Calculated properties

InAs/In0.25Al0.4375Ga0.3125As0.3125Sb0.6875 heterostructure, pseudomorphic on InAs(001) / HSE06 + SOC / band offset VBM(InAs) − VBM(In0.25Al0.4375Ga0.3125As0.3125Sb0.6875) -0.300 eV / theoretical band gap Eg of InAs 0.300 eV
YSi3 (space group I4/mmm), Hf substituting for Y (site 1 of 2), 12.5% Hf / OFR2 / electronic density of states near the Fermi level (within about 0.4 eV) 0.371 states/eV per atom
BiSrBa2O6 (space group R-3) / r²SCAN / average Bader volume per Ba atom 24.8 Å^3 / average Bader volume per Sr atom 15.8 Å^3 / average Bader volume per Bi atom 12.2 Å^3 / average Bader volume per O atom 15.8 Å^3
ordered Rb0.5K0.25Na0.25H (space group Cmcm) / r²SCAN / hole effective mass along the b axis 1.8 mₑ / mh* (∥ a) 2.3 mₑ / effective hole mass along the crystallographic c axis 2.6 mₑ
PtSrSeO6 (space group P312) / r²SCAN / shear modulus 52.2 GPa / modulus of elasticity 136 GPa / Poisson's ratio (μ) 0.31 / density ρ 6.35 g/cm3 / bulk modulus of elasticity 107 GPa / universal anisotropy 0.87
C3H11NO7P2Zn (space group P-1) / r2SCAN+rVV10 / mh* at 13° from [11−1] 5.8 mₑ / mh* at 18° from [1−1−1] 8.3 mₑ
PdPmSb (space group F-43m) / HSE (remark: 4f levels left out) / theoretical minimum direct band gap 1.39 eV / theoretical Eg (with SOC) 0.39 eV / theoretical lowest direct bandgap including spin-orbit interaction 1.21 eV
Al3Ni4Sc (space group R-3m) / r2SCAN+DMFT at 600 K with a fixed double counting, paramagnetic / paramagnetic DMFT band gap 0.0 eV / mass renormalisation factor within DMFT 1.14 / DMFT-calculated electronic heat capacity coefficient per f.u. 7.8 mJ/(mol K²) / largest unscreened (instantaneous) local moment along one axis within DMFT 0.95 μ_B / largest long-lived local moment along one axis in paramagnetic DMFT 0.05 μ_B
MnGeSe3 (space group R-3) / r2SCAN+rVV10 / single-crystal elastic constant C11 100 GPa / single-crystal elastic constant C12 40.9 GPa / single-crystal elastic constant C13 16.6 GPa / single-crystal elastic constant C33 35.9 GPa / single-crystal elastic constant C44 5.4 GPa / single-crystal elastic constant C14 1.2 GPa
CuLa3O6 (110) surface (space group P2/m), 9.5 Å thick film / r2SCAN+D3(BJ)-ATM / surface ionization energy 5.3 eV
C18H17NO4 (space group P21) / r2SCAN+rVV10 / mh* (∥ a) 3.5 mₑ / hole effective mass along the b axis 10 mₑ
Ba3NF3 (space group P21/m) / HSE / theoretical minimum direct band gap 2.63 eV / theoretical Eg (with SOC) 2.27 eV
Si, carbon–gold defect pair (C_i–Au_Si) / HSE (remark: Au_Si–C_i can rearrange into a lower defect) / total magnetic moment in charge state -2 1 μ_B
ZnCo2Nb2Ti5 (space group P4/mbm) / r²SCAN / cell volume per atom 16 Å3/atom
SnGe5 (space group Cmc21) / GGA-PBEsol / cell volume per atom 25 Å3/atom
C32H16CuF12N8Sb2 (space group P-1) / r2SCAN+rVV10 / F 2p contribution to N(EF) in states per eV per F atom 0.001
LaSr3P3 (space group P213) / r2SCAN+rVV10 / energy offset between the first and second valence bands 0.00 eV
ordered IrGa0.2Al0.8 (space group P4/mmm) / r²SCAN / Ir 5d contribution to N(EF) in states per eV per Ir atom 0.31 / Ga 4s contribution to N(EF) in states per eV per Ga atom 0.019 / Ga 4p contribution to N(EF) in states per eV per Ga atom 0.076 / Al 3p contribution to N(EF) in states per eV per Al atom 0.064
La2Sb/Cd2SeTe(110) metal-semiconductor junction / r²SCAN / γ_int -1.73 J m⁻²
IrNi2Fe (space group P4/mmm) / r2SCAN + SOC / MAE density -1.82 MJ/m³ / magnetic anisotropy energy (MAE) -0.18 meV per magnetic atom / net spin magnetization 1.30 T
C12H9BrN2 (space group P-1) / r2SCAN+rVV10 / electron occupation of the 2p subshell per carbon atom 2.7 / occupied C 2p band center relative to the valence band maximum -5.16 eV / electron occupation of the 1s subshell per hydrogen atom 0.7 / occupied H 1s band center relative to the valence band maximum -6.04 eV / electron occupation of the 2p subshell per nitrogen atom 3.3 / occupied N 2p band center relative to the valence band maximum -4.97 eV
Ag2BeGeS4 (space group I-4), (103) surface / r²SCAN / surface energy γ 0.6 J m⁻²
La2SrS2F4 (space group I4/mmm), sulfur vacancy (VS), at the allowed chemical potentials that minimize its formation energy / r2SCAN with HSE06 band edges (remark: further charges may be stable) / formation energy with the Fermi level at midgap -0.89 eV
Na2Rb2SiO4 (space group Pbca) / r²SCAN / conduction-band effective mass 0.48 mₑ
VZnAl2 (space group P4/mmm) / r²SCAN / K0 109 GPa
Sn2Ca6NH (space group Fm-3m) / r2SCAN shifted to the HSE06 gap / refractive index in the long-wavelength limit 3.47 / ion-clamped dielectric constant 12.0 / index of refraction n for 589 nm light 3.79 / direct absorption edge (α = 1 μm⁻¹) 0.99 eV / theoretical optical absorption onset relative to Eg 0.00 eV / direct absorption edge (α = 10 μm⁻¹) 1.35 eV
Y2SiO5(−111) (X2 oxyorthosilicate type)–V(110) interface / r2SCAN+rVV10 (remark: this method failed a lab check: a work of adhesion's change between two substrates) / work of interfacial separation per unit area 1.78 J m⁻² / work of adhesion Wad (at most 2γ_metal) 1.78 J m⁻² / equilibrium contact angle 113 °
CrNbP (space group Pnma) / r²SCAN / net magnetization 0.6 μ_B/atom
W6MoTa (space group P4/mmm) / r²SCAN / density ρ 17.81 g/cm3 / mean nearest-neighbour (NN) spacing 2.749 angstrom / a-axis length 4.498 angstrom / c-axis lattice parameter 6.357 angstrom / average distance from the Mo site to its 8 nearest neighbors 2.744 angstrom
BaF2(111) covered by Ag(111) / r2SCAN+rVV10 / shortest distance across the interface 2.58 angstrom / interface dipole Δ 0.995 eV
KCuHfS3 (space group Cmcm) / r²SCAN / E_hull 0.0 meV atom⁻¹ / energy of cohesion 4.81 eV/atom / density ρ 4.90 g/cm3 / DFT+SOC formation energy -1.477 eV/atom
ZrGaBiO5 (space group Cc) / r2SCAN+rVV10 / cell volume per atom 14 Å3/atom